We ran PET-OMAD-S (machine-learned potential) on Zn3NSb in Pm-3m and found that its lowest zone-center optical phonon frequency (negative if imaginary) is -53.94 cm⁻¹.
When InBPSb in R3m is calculated with PET-MAD-S 1.6 (machine-learned potential), the lowest zone-center optical phonon frequency (negative if imaginary) is 74.72 cm⁻¹.
When ordered Mg0.5Zn0.5Te in P-4m2 ((001)-plane biaxial strain: +0.5%) is calculated with PBEsol, the lowest zone-center optical phonon frequency (negative if imaginary) is 54.28 cm⁻¹, the orientation-averaged phonon thermal conductivity at 300 K is 9.627 W/m-K, the κL perpendicular to c at 300 K is 10.27 W/m-K, the c-axis κ_lat at 300 K is 8.342 W/m-K and the direction-averaged lattice contribution to the thermal conductivity at 300 K with every element isotopically pure is 9.947 W/m-K.
When MoRuCo2 in P4/mmm is calculated with PBEsol, the lowest zone-center optical phonon frequency (negative if imaginary) is 147.9 cm⁻¹, the ab-plane electron-phonon resistivity at 300 K is 14.64 μΩ·cm, the ρph(300 K) along c is 9.471 μΩ·cm, the electron-phonon mass enhancement parameter λ is 0.283 and the electron mean free path (EMFP) at 300 K is 8.683 nm.